{"formula": "HgCu₂SiSe₂S₂", "sg": "C2", "xc": "HSE06 + SOC", "intrinsic thermopower along the most conductive direction at 600 K [μV/K]": -352, "intrinsic thermopower along the most conductive direction at 900 K [μV/K]": -356, "intrinsic Seebeck coefficient along the second most conductive axis at 600 K [μV/K]": -606, "intrinsic Seebeck coefficient along the second most conductive axis at 900 K [μV/K]": -411, "S (undoped, third-best conducting axis, 600 K) [μV/K]": -793, "S (undoped, third-best conducting axis, 900 K) [μV/K]": -433}
{"formula": "thallium pentaphosphide", "sg": "Pmc2₁", "xc": "HSE06 + SOC", "undoped thermopower at 900 K with ∇T along a [μV/K]": 404, "thermoelectric power of the undoped crystal parallel to the b axis at 900 K [μV/K]": -345, "intrinsic c-axis thermopower at 900 K [μV/K]": -816}
{"formula": "SnMgYb", "sg": "P6̄2m", "xc": "r2SCAN + SOC", "remark": "The undoped crystal's own electrons and holes change the coefficient by 10 μV/K or more up to 10²¹ per cm³ at 300 K, up to 10²¹ at 600 K and up to 10²¹ at 900 K, and the second set's often at heavier doping and lower temperature too. Those values, of which some even have their sign reversed, hang on the overlap, and on giving electrons and holes the same relaxation time. r2SCAN can close a real gap; The holes are so heavy that they may hop rather than move in bands, which the calculation assumes", "intrinsic Seebeck coefficient at 300 K [μV/K]": -106, "intrinsic Seebeck coefficient at 600 K [μV/K]": -114, "intrinsic Seebeck coefficient at 900 K [μV/K]": -91}
{"formula": "PdBa₄O₆", "sg": "R3̄c", "xc": "r2SCAN + SOC", "intrinsic Seebeck coefficient at 900 K [μV/K]": 436}
{"formula": "TlAs2O6", "sg": "P-31m", "xc": "r2SCAN + SOC", "intrinsic Seebeck coefficient at 900 K [μV/K]": -625}
{"formula": "CuAu-ordered Ga2SbAs", "sg": "P-4m2", "xc": "HSE06 + SOC", "undoped thermopower at 300 K with ∇T along a [μV/K]": -496, "undoped thermopower at 600 K with ∇T along a [μV/K]": -276, "undoped thermopower at 900 K with ∇T along a [μV/K]": -194, "intrinsic c-axis thermopower at 300 K [μV/K]": -601, "intrinsic c-axis thermopower at 600 K [μV/K]": -292, "intrinsic c-axis thermopower at 900 K [μV/K]": -190}
{"formula": "AuYSrSe₃", "sg": "P2₁/m", "xc": "r2SCAN + SOC", "remark": "The undoped crystal's own electrons and holes change the coefficient by 10 μV/K or more up to 10¹⁹ per cm³ at 600 K and up to 10¹⁹ at 900 K, and the second set's often at heavier doping and lower temperature too. Those values, of which some even have their sign reversed, hang on the gap, and on giving electrons and holes the same relaxation time. r2SCAN usually makes a gap too narrow. HSE06 gives these bands a gap of 0.91 eV", "intrinsic thermopower along the most conductive direction at 600 K [μV/K]": 25, "intrinsic thermopower along the most conductive direction at 900 K [μV/K]": 26, "intrinsic Seebeck coefficient along the second most conductive axis at 300 K [μV/K]": -585, "intrinsic Seebeck coefficient along the second most conductive axis at 600 K [μV/K]": -394, "intrinsic Seebeck coefficient along the second most conductive axis at 900 K [μV/K]": -325}
{"formula": "tantalum monoboride", "sg": "Cmcm", "xc": "r2SCAN + SOC", "remark": "The undoped crystal's own electrons and holes change the coefficient by 10 μV/K or more up to 10²¹ per cm³ at 300 K, up to 10²¹ at 600 K and up to 10²¹ at 900 K, and the second set's often at heavier doping and lower temperature too. Those values, of which some even have their sign reversed, hang on the overlap, and on giving electrons and holes the same relaxation time. r2SCAN can close a real gap. HSE06 gives these bands no gap", "undoped thermopower at 300 K with ∇T along a [μV/K]": -12, "undoped thermopower at 600 K with ∇T along a [μV/K]": -22, "undoped thermopower at 900 K with ∇T along a [μV/K]": -29, "thermoelectric power of the undoped crystal parallel to the b axis at 300 K [μV/K]": -16, "thermoelectric power of the undoped crystal parallel to the b axis at 600 K [μV/K]": -31, "thermoelectric power of the undoped crystal parallel to the b axis at 900 K [μV/K]": -43}